First-principles data

trigonal Nb4 O15 Sr5 (space group No. 165)
functional: RPBE
unit-cell volume (Z = 2): 675.8 Å³

monoclinic Nb2 S5 Te3 W2 (space group No. 6)
functional: r²SCAN+D3(BJ)
unit-cell volume (12 atoms): 262.3 Å³